{"formula": "R-niobium(V) oxide", "sg": "C2/m, monoclinic", "case": "hole transport", "xc": "r2SCAN with spin–orbit coupling", "highest power factor over relaxation time (300 K) [×10¹⁰ W/(m K² s)]": 15, "highest power factor over relaxation time (600 K) [×10¹⁰ W/(m K² s)]": 37, "highest power factor over relaxation time (900 K) [×10¹⁰ W/(m K² s)]": 53}
{"formula": "Pd2B", "sg": "Pnnm, orthorhombic", "xc": "r2SCAN meta-GGA", "absorption of a small sphere in water (400 to 700 nm) [μm²/μm³]": 17, "absorption of a small sphere in water (700 to 1350 nm) [μm²/μm³]": 8.2}
{"formula": "Pt2NiIn", "sg": "I4/mmm, tetragonal", "xc": "r2SCAN meta-GGA", "calculated band gap with spin-orbit coupling [eV]": 0.00}
{"formula": "LaNi4Al6", "sg": "P-6m2, hexagonal", "xc": "r2SCAN meta-GGA", "permittivity at 633 nm (ε1)": -4.1, "permittivity at 633 nm (ε2)": 20}